Calculated properties

compound  symmetry  method  remark  result
Na4K2I5Cl  C2/m  r²SCAN  -  unit cell volume 842.6 Å³; number of atoms in the cell 24; volume per atom 35.11 Å³
B1 NaI  -  r²SCAN  -  volume of the conventional unit cell 271.5 Å³; number of formula units Z 4; volume per atom 33.94 Å³
scheelite-type BaWO4  -  r²SCAN  -  unit cell volume (Z = 4) 403.9 Å³
LiO4Cl  P4_2/nmc  PBEsol  doubtful  volume of the conventional unit cell (Z = 2) 172.6 Å³
Mo3Sn2S3Se7  P3m1  r²SCAN+rVV10  -  cell volume 329.6 Å³; number of formula units Z 1
Chevrel phase HoMo6Se8  -  r²SCAN  -  unit cell volume (hexagonal axes) 921.6 Å³; number of atoms in the cell 45
spinel CdGa2O4  -  r²SCAN+rVV10  -  unit-cell volume (Z = 8) 633.9 Å³
Y2ZrP3  I4/mmm  MACE-MPA-0 (machine-learned potential)  -  unit cell volume (12 atoms) 254.0 Å³
ZrAuAl  F-43m  r²SCAN  -  unit cell volume 249.1 Å³; number of atoms in the cell 12
Ti  Im-3m  optB86b-vdW  -  unit-cell volume (2 atoms) 33.46 Å³; volume per atom 16.73 Å³
GaB3Sb4  Pmm2  PBE  -  unit cell volume 167.1 Å³; number of formula units Z 1
Bi2ScO4Cl  P4/mmm  r²SCAN  -  volume of the unit cell 126.2 Å³; number of atoms in the cell 8
Mg2YSi2  I4/mmm  r²SCAN  -  unit cell volume 201.2 Å³; number of atoms in the cell 10
tetragonal spinel LiZnNbO4  -  revPBE+D3  -  conventional cell volume (28 atoms) 308.8 Å³
BiTaC2  P3m1  PBE+D3(BJ)  -  volume of the conventional unit cell 137.0 Å³; number of atoms in the cell 8
W2B7  P-3m1  r²SCAN  -  conventional cell volume 152.5 Å³; number of atoms in the cell 18
TiPt2Al  Fm-3m  r²SCAN  -  unit cell volume 243.1 Å³; number of formula units Z 4
WMnB  Fmmm  r²SCAN  -  conventional cell volume 272.9 Å³; number of formula units Z 8
La3O3Se  C2/m  r²SCAN+rVV10  -  volume of the unit cell 590.5 Å³; number of atoms in the cell 28
Y2S2Te  Immm  PBEsol  -  conventional cell volume 291.6 Å³; number of atoms in the cell 10
Cs5AuAsP  R3m  HSE06  -  volume of the conventional unit cell (hexagonal axes) 953.3 Å³; number of formula units Z 3
InSb-I  -  SevenNet-l3i5 (machine-learned potential)  -  unit cell volume (8 atoms) 293.4 Å³
Cs2RbAsF6  Fm-3m  PBEsol+D3(BJ)  -  volume of the unit cell (40 atoms) 802.7 Å³
fluorite-type CoSi2  Fm-3m  r²SCAN  -  cell volume V (12 atoms) 151.6 Å³
InTlF6  R-3  PBEsol  -  cell volume (hexagonal axes) 367.0 Å³; number of formula units Z 3
Cu2Ga2TeSe3  C2  r²SCAN+rVV10  -  volume of the conventional unit cell (16 atoms) 365.0 Å³
Ga4NP3  Pmm2  PBEsol  -  unit-cell volume (8 atoms) 140.8 Å³
Zr4Co4AlSn  C2/m  PBEsol  -  unit cell volume 321.7 Å³; number of atoms in the cell 20
Ac2Ge3  I-42d  r²SCAN  -  volume of the unit cell 1168 Å³; number of formula units Z 8
KAlZr2O6  Amm2  PBEsol  -  unit cell volume (Z = 2) 359.2 Å³
La3Si4Sn2  C2/m  PBEsol  -  unit cell volume 431.0 Å³; number of atoms in the cell 18
Li2IrI2Br4  C2/m  rVV10  -  unit cell volume (18 atoms) 490.2 Å³